- MgZn2Se3 (Cc, #9), temperature: 300, mass of: Mg, mass: 65.4: Boltzmann equation in r²SCAN+rVV10, with Mg's mass set to 65.4 Tr(κph)/3 at T = 300 K from the phonon Boltzmann equation at the r2SCAN level, with one atomic species assigned a different mass 12.00 W/m·K, largest principal value of the r2SCAN BTE lattice thermal conductivity tensor at 300 K with the mass of one element artificially altered 12.69 W/m·K, κ_lat along the lowest-conductivity axis (T = 300 K, BTE, r²SCAN, mass of one atomic species changed) 11.51 W/m·K, ratio of maximum to minimum directional lattice thermal conductivity at 300 K from the Boltzmann transport equation with r2SCAN and an altered atomic mass for one element 1.10, orientationally averaged lattice thermal conductivity κl at 300 K with monoisotopic elements and mass substitution on one species (Peierls–Boltzmann equation, r2SCAN) 12.42 W/m·K, mean relative phonon linewidth at 300 K (BTE, r2SCAN, one element's mass changed) 1.05 %
- alpha-MgH2, temperature: 300, mass of: H, mass: 5.3: Boltzmann equation in r²SCAN, with H's mass set to 5.3 Tr(κph)/3 at T = 300 K from the phonon Boltzmann equation at the r2SCAN level, with one atomic species assigned a different mass 17.42 W/m·K, largest principal value of the r2SCAN BTE lattice thermal conductivity tensor at 300 K with the mass of one element artificially altered 23.90 W/m·K, κ_lat along the lowest-conductivity axis (T = 300 K, BTE, r²SCAN, mass of one atomic species changed) 14.18 W/m·K, ratio of maximum to minimum directional lattice thermal conductivity at 300 K from the Boltzmann transport equation with r2SCAN and an altered atomic mass for one element 1.68, orientationally averaged lattice thermal conductivity κl at 300 K with monoisotopic elements and mass substitution on one species (Peierls–Boltzmann equation, r2SCAN) 18.05 W/m·K, mean relative phonon linewidth at 300 K (BTE, r2SCAN, one element's mass changed) 1.61 %
- CaPtTeO6 (P312, #149), temperature: 300, mass of: Pt, mass: 73.0: Boltzmann equation in r²SCAN, with Pt's mass set to 73 Tr(κph)/3 at T = 300 K from the phonon Boltzmann equation at the r2SCAN level, with one atomic species assigned a different mass 13.98 W/m·K, largest principal value of the r2SCAN BTE lattice thermal conductivity tensor at 300 K with the mass of one element artificially altered 18.06 W/m·K, κ_lat along the lowest-conductivity axis (T = 300 K, BTE, r²SCAN, mass of one atomic species changed) 5.82 W/m·K, ratio of maximum to minimum directional lattice thermal conductivity at 300 K from the Boltzmann transport equation with r2SCAN and an altered atomic mass for one element 3.11, orientationally averaged lattice thermal conductivity κl at 300 K with monoisotopic elements and mass substitution on one species (Peierls–Boltzmann equation, r2SCAN) 14.30 W/m·K, mean relative phonon linewidth at 300 K (BTE, r2SCAN, one element's mass changed) 0.63 %
- Ca5P8 (C2/m), temperature: 300, grain: 50, mass of: Ca, mass: 15.0: Boltzmann equation in r²SCAN, with Ca's mass set to 15 Tr(κph)/3 at T = 300 K from the phonon Boltzmann equation at the r2SCAN level, with one atomic species assigned a different mass 7.44 W/m·K, largest principal value of the r2SCAN BTE lattice thermal conductivity tensor at 300 K with the mass of one element artificially altered 8.46 W/m·K, κ_lat along the lowest-conductivity axis (T = 300 K, BTE, r²SCAN, mass of one atomic species changed) 6.75 W/m·K, ratio of maximum to minimum directional lattice thermal conductivity at 300 K from the Boltzmann transport equation with r2SCAN and an altered atomic mass for one element 1.25, orientationally averaged lattice thermal conductivity κl at 300 K with monoisotopic elements and mass substitution on one species (Peierls–Boltzmann equation, r2SCAN) 7.47 W/m·K, mean relative phonon linewidth at 300 K (BTE, r2SCAN, one element's mass changed) 1.20 %